Task: estimate the r²SCAN result for Y<sub>3</sub>CoNi<sub>3</sub> (space group #12).
Answer: electrons per atom (filled shells, Y 4d) 2.1, band centre from the Fermi level (filled shells, Y 4d) -2.12 eV, electrons per atom (filled shells, Co 3d) 7.8, band centre from the Fermi level (filled shells, Co 3d) -2.22 eV, electrons per atom (filled shells, Ni 3d) 8.9 and band centre from the Fermi level (filled shells, Ni 3d) -1.96 eV

Task: estimate the MACE-MPA-0 (machine-learned potential) result for Pb<sub>2</sub>Hg<sub>2</sub>SeTe<sub>3</sub> (space group #166).
Answer: lowest optical phonon at the zone centre (negative if imaginary) -62.06 cm⁻¹

Task: estimate the r²SCAN result for Mn<sub>2</sub>FeN<sub>3</sub> (space group #164).
Answer: net moment 0.00 μB per atom

Q: What does r²SCAN give for Rb<sub>2</sub>MgSnF<sub>6</sub> (space group #225)?
A: The field gradient Vzz (Rb) is 0.00 ×10²¹ V/m², the field gradient Vzz (Mg) is 0.00 ×10²¹ V/m², the field gradient Vzz (Sn) is 0.00 ×10²¹ V/m², the field gradient Vzz (F) is 4.34 ×10²¹ V/m² and the field gradient's asymmetry (F) is 0.00.